| Formula | Space group | Functional | Result |
|---|---|---|---|
| Sr₃LaFe₄O₁₂ | #167 | r²SCAN+U | unit cell volume (hexagonal axes) 1392 Å³; number of atoms in the cell 120 |
| TaInS2 | P-6m2 | DFT-PBE | conventional cell volume 86.75 Å³; number of atoms in the cell 4; volume per atom 21.69 Å³ |
| CaAl₂HfO₆ | #44 | DFT-PBEsol | conventional cell volume (Z = 2) 197.4 Å³; volume per atom 9.868 Å³ |
| c-zirconium(IV) nitride | - | DFT-r2SCAN | unit-cell volume (28 atoms) 311.1 Å³ |